[r2SCAN+rVV10] RbSc5Te8 (C2/m): unit cell volume = 878.6 Å³, number of atoms in the cell = 28, volume per atom = 31.38 Å³
[PET-OMat-S+D3(BJ) (machine-learned potential)] hexagonal PbSi₄C₇ (P6̄): unit cell volume (Z = 1) = 156.1 Å³, volume per atom = 13.01 Å³
[DFT-PBEsol] monoclinic TiW₄ (C2/m): unit cell volume (Z = 2) = 156.1 Å³
[PET-OMat-S (machine-learned potential)] hexagonal Cd₃S₂Se (P6₃mc): unit cell volume = 328.5 Å³, number of formula units Z = 2
[r2SCAN+rVV10] orthorhombic Cd₄Te₃Se (Pmn2₁): volume of the unit cell (16 atoms) = 527.7 Å³
[optB88-vdW] rhombohedral HgGeSb₂ (R3̄m): unit cell volume (hexagonal axes, 12 atoms) = 321.2 Å³
[DFT (LDA)] LaBiAl2O6 (R32): unit-cell volume (hexagonal axes) = 316.7 Å³, number of atoms in the cell = 30
[DFT-r2SCAN] cubic gallium monoarsenide: unit cell volume (8 atoms) = 183.2 Å³, volume per atom = 22.89 Å³
[DFT-PBEsol] hexagonal Ag₂AlSn (P6̄m2): unit-cell volume = 81.35 Å³, number of formula units Z = 1
[DFT-r2SCAN] ScCo2Al (P4/mmm): unit cell volume (Z = 1) = 53.16 Å³
[SevenNet-l3i5 (machine-learned potential)] rhombohedral SrPbF₄ (R3̄m): cell volume V (hexagonal axes) = 312.6 Å³, number of atoms in the cell = 18, volume per atom = 17.37 Å³
[EAM (force field)] Pt5Al (Cmmm): volume of the conventional unit cell = 180.3 Å³, number of atoms in the cell = 12
[DFT-r2SCAN] tetragonal K₂(BF₄)F (P4̄2₁m): conventional cell volume = 284.0 Å³, number of formula units Z = 2
[DFT-r2SCAN] orthorhombic Cr₃NiB₆ (Amm2): unit cell volume (Z = 2) = 159.2 Å³, volume per atom = 7.960 Å³
[DFT-r2SCAN] rhombohedral Al₄NAs₂P (R3m): unit cell volume (hexagonal axes, Z = 3) = 454.4 Å³
[DFT-HSE06] CdO (Fm-3m): cell volume = 104.2 Å³, number of formula units Z = 4
[r2SCAN+rVV10] Cr2TiTe4 (C2/m): cell volume (14 atoms) = 349.0 Å³
[PET-OMat-S (machine-learned potential)] kesterite copper zinc tin selenide (I4̄): volume of the conventional unit cell = 382.1 Å³, number of formula units Z = 2, volume per atom = 23.88 Å³
[PET-OMat-S (machine-learned potential)] tetragonal InGa₂Al₂P₅ (I4̄m2): cell volume = 438.1 Å³, number of atoms in the cell = 20, volume per atom = 21.90 Å³
[r2SCAN+rVV10] DyBiSbAsSe6 (P21/m): unit cell volume (Z = 2) = 529.0 Å³
[DFT-r2SCAN] cubic Co₃NiSi₈ (Pm3̄m): conventional cell volume = 150.8 Å³, number of atoms in the cell = 12, volume per atom = 12.57 Å³
[PBEsol+D4] rhombohedral MgZn₄S₅ (R3m): volume of the unit cell (hexagonal axes) = 584.7 Å³, number of formula units Z = 3
[MACE-MPA-0 (machine-learned potential)] orthorhombic Ca₂Ni (Cmcm): unit cell volume = 345.6 Å³, number of atoms in the cell = 12
[DFT-PBEsol] K2NiF4-type dibarium stannate: unit cell volume = 230.0 Å³, number of formula units Z = 2, volume per atom = 16.43 Å³